tetragonal KTl2NbSe4 (I-42m)
functional: vdW-DF-cx
cell volume (16 atoms): 492.3 Å³
volume per atom: 30.77 Å³

trigonal SnSi11 (P3m1)
functional: SevenNet-l3i5 (machine-learned potential)
cell volume (Z = 1): 258.5 Å³

Pb2Zn2SeTe3 (Pmm2)
functional: DFT-r2SCAN
cell volume: 223.7 Å³
number of atoms in the cell: 8

MgAu6Sb (P4/mmm)
functional: r2SCAN+rVV10
cell volume: 144.2 Å³
number of formula units Z: 1

monoclinic InSnIBr2 (C2/m)
functional: DFT-r2SCAN
cell volume (Z = 4): 782.9 Å³
volume per atom: 39.14 Å³

hexagonal NbAuIn (P63/mmc)
functional: HISS
cell volume (6 atoms): 111.0 Å³

fluorite TiO2 (Fm-3m)
functional: LAK
cell volume (Z = 4): 113.3 Å³

Hf2Zr3N5 (I4/mmm)
functional: DFT-r2SCAN
cell volume: 236.7 Å³
number of atoms in the cell: 20
volume per atom: 11.83 Å³

C15 HfNi2 (Fd-3m)
functional: DFT-PBEsol
cell volume: 319.1 Å³
number of atoms in the cell: 24
volume per atom: 13.30 Å³

trigonal Ac2O3 (actinium oxide) (P-3m1)
functional: DFT-HSE06
cell volume: 90.97 Å³
number of atoms in the cell: 5
volume per atom: 18.19 Å³

cubic MoRuNiAl (F-43m)
functional: PET-OMat-S (machine-learned potential)
cell volume: 219.3 Å³
number of atoms in the cell: 16

tetragonal Cu8Co (I4/mmm)
functional: DFT-HSE06
cell volume (18 atoms): 217.3 Å³
volume per atom: 12.07 Å³